Within DFT-HSE06, BaAg₂SiSTe₃ (space group Cm) is found to have a unit-cell volume (16 atoms) of 490.5 Å³.